Simulation summary

AgCuF3 in C2/m was studied in r2SCAN+U, where its energy above hull equals 15 meV/atom and its density equals 5.91 g/cm³.
Within r2SCAN+rVV10, alpha-InCl in P213 is found to have an energy above hull of 3 meV/atom, a cohesive energy of 2.99 eV/atom and a density of 4.45 g/cm³. In the lab, it shows a cohesive energy of 2.95 eV per atom and a density of 4180 kg/m³ (298 K).